DFT results

DFT-r2SCAN predicts that Y2Pb5Sn in P4/mmm has a cell volume V of 227.0 Å³ and a number of formula units Z of 1.
DFT-r2SCAN predicts that CaMg2Au4Al in R-3m has a cell volume V (hexagonal axes, 24 atoms) of 460.8 Å³.
MACE-MPA-0 (machine-learned potential) predicts that WIrNi4 in F-43m has a cell volume V of 288.5 Å³ and a number of formula units Z of 4.
r²SCAN+rVV10 predicts that Au(SO3)Br in P-1 has a cell volume V of 424.3 Å³ and a number of atoms in the cell of 24.
DFT-PBE predicts that Ga2ScInN4 in R3m has a cell volume V (hexagonal axes, 24 atoms) of 266.6 Å³.
DFT-r2SCAN predicts that NaGaCr2O8 in C2/m has a cell volume V (24 atoms) of 314.2 Å³ and a volume per atom of 13.09 Å³.
DFT-HSE06 predicts that chalcopyrite lithium selenogallate has a cell volume V of 373.4 Å³ and a number of atoms in the cell of 16.
r²SCAN+rVV10 predicts that LiBi2 in Fm-3m has a cell volume V (Z = 4) of 322.3 Å³.